Computed values

hexagonal V2AuC (P6_3/mmc) was studied in DFT (r2SCAN), where its stiffness coefficient c11 equals 354 GPa, its stiffness coefficient c12 equals 110 GPa, its stiffness coefficient c13 equals 139 GPa, its stiffness coefficient c33 equals 346 GPa and its stiffness coefficient c44 equals 74.4 GPa.
Within r²SCAN+rVV10, triclinic ZnIn2Se2S2 (P1) is found to have an average frequency weighted by the Zn partial VDOS of 144 1/cm, an average frequency weighted by the In partial VDOS of 126 1/cm, an average frequency weighted by the Se partial VDOS of 151 1/cm and an average frequency weighted by the S partial VDOS of 250 1/cm.
Within DFT (r2SCAN), tetragonal HfTi2Sn (P4/mmm) is found to have a color coordinate L* of 76, a color coordinate a* of 3, a colour coordinate b* of 4 and a C* of 5.
tetragonal SmRe4Si2 (P4_2/mnm) was studied in DFT (r2SCAN), where its reflectance at a wavelength of 450 nm equals 53 %, its reflectance at a wavelength of 550 nm equals 49 %, its reflectance at a wavelength of 633 nm equals 49 % and its reflectance at a wavelength of 650 nm equals 49 %.
Within r²SCAN with HSE06 band edges, F on Se's site in HgBeSe2 (Pna21) (site 4a at 0.05 0.6 0.67, in the growth that favours it most) is found to have a formation energy at the VBM for charge state +1 of 0.48 eV, a formation energy at the VBM for charge state -1 of 2.88 eV, a formation energy at the VBM for charge state -2 of 5.46 eV and a formation energy at the VBM for charge state -3 of 7.46 eV.
tetragonal SrScAs (I4/mmm) was studied in r²SCAN+rVV10, where its strontium 4d density of states at the Fermi energy per eV per strontium atom equals 0.64, its scandium 3d density of states at the Fermi energy per eV per scandium atom equals 0.81, its arsenic 4s density of states at the Fermi energy per eV per arsenic atom equals 0.008 and its arsenic 4p density of states at the Fermi energy per eV per arsenic atom equals 0.045.
Within r²SCAN with HSE06 band edges, the V(Si) defect in wollastonite (CaSiO3) (P-1) (Wyck. 2i, x/a = 0.23, y/b = 0.55, z/c = 0.32) (remark: further charges may be stable) is found to have a number of unpaired electrons in the -4 charge state of 0.00.
Electrons in the conduction band of orthorhombic MgB2C2 (Cmce) was studied in r²SCAN with spin–orbit coupling (remark: The undoped crystal's own electrons and holes change the coefficient by 10 μV/K or more up to 10¹⁸ per cm³ at 900 K, and the second set's often at heavier doping and lower temperature too. Those values hang on the gap, and on giving electrons and holes the same relaxation time. r2SCAN usually makes a gap too narrow. HSE06 gives these bands a gap of 1.85 eV), where its Seebeck coefficient (1e+18 cm⁻³ doping, 900 K) equals -719 uV/K, its Seebeck coefficient (1e+19 cm⁻³ doping, 900 K) equals -535 uV/K, its Seebeck coefficient (1e+20 cm⁻³ doping, 900 K) equals -341 uV/K and its Seebeck coefficient (1e+21 cm⁻³ doping, 900 K) equals -165 uV/K.